Calculated properties

MoFe4 (#69) / r2SCAN (remark: doubtful) / cell volume V (Z = 4): 247.7 Å³ / volume per atom: 12.38 Å³
Y2MnRh5B2 (P4/mbm) / r2SCAN / cell volume (20 atoms): 286.4 Å³
Ba2InHfO6 (#225) / r2SCAN / unit cell volume: 597.6 Å³ / number of formula units Z: 4
Ba3In4O9 (#148) / r2SCAN / unit cell volume (hexagonal axes, Z = 3): 740.7 Å³ / volume per atom: 15.43 Å³
Ni2Pd2Pt5 (C2/m) / r2SCAN / unit cell volume (18 atoms): 258.8 Å³
Al3Sn (C2/m) / WC / cell volume V: 156.8 Å³ / number of atoms in the cell: 8
ZnCdSn3O8 (#8) / PBEsol / unit cell volume: 338.9 Å³ / number of formula units Z: 2
cochromite (cobalt chromite) / PBE / cell volume (Z = 8): 580.7 Å³
In4SnTeBr4 (Immm) / HSEsol / cell volume V (Z = 2): 620.0 Å³ / volume per atom: 31.00 Å³
Fe2Co2Ge (#166) / r2SCAN / cell volume (hexagonal axes, Z = 3): 174.3 Å³
MoAl2 (#225) / r2SCAN / unit-cell volume (Z = 4): 225.7 Å³
Hf5W (#65) / HISS / unit cell volume: 258.8 Å³ / number of formula units Z: 2 / volume per atom: 21.56 Å³
cesium peroxide (CsO) (#194) / revPBE+D3 / unit cell volume (8 atoms): 210.0 Å³
Sr4SSe3 (#123) / SevenNet-0 (machine-learned potential) / unit cell volume: 243.6 Å³ / number of formula units Z: 1
Nd2PdPb (Pmn21) / r2SCAN / volume of the conventional unit cell (Z = 2): 225.1 Å³
ordered MgS0.5Se0.5 (#115) / r²SCAN+D3(BJ) / unit cell volume: 95.75 Å³ / number of atoms in the cell: 4
IrPd2Pt6 (#12) / r2SCAN / cell volume V: 271.3 Å³ / number of formula units Z: 2 / volume per atom: 15.07 Å³
Cr4TiCN4 (#156) / SevenNet-l3i5 (machine-learned potential) / unit cell volume (Z = 1): 85.98 Å³
ordered Hf2.5Zr0.5N2 (#12) / r²SCAN+rVV10 / unit cell volume: 277.8 Å³ / number of atoms in the cell: 20 / volume per atom: 13.89 Å³
Lu2WO6 (#163) / r2SCAN / volume of the unit cell (Z = 2): 232.0 Å³
ordered Mg0.5Zn0.5O (#5) / SevenNet-l3i5 (machine-learned potential) / cell volume: 317.7 Å³ / number of atoms in the cell: 32 / volume per atom: 9.928 Å³
ZrSnO4 (I-4m2) / TM / unit cell volume (Z = 2): 171.1 Å³
NbCo4Ti5 (#123) / PET-OMat-S (machine-learned potential) / cell volume (Z = 1): 141.0 Å³
LaNi2As2 (I4/mmm) / r2SCAN / unit cell volume: 172.5 Å³ / number of atoms in the cell: 10